Simulation summary

Q: What does DFT-r2SCAN give for BaThO3 (#74)?
A: The density is 7.56 g/cm³, the energy above competing phases is 16 meV/atom and the cohesive energy is 6.92 eV/atom.
In the lab, BaThO3 (phase not stated) shows a density of 7.66 g/cm³ (given as specific gravity).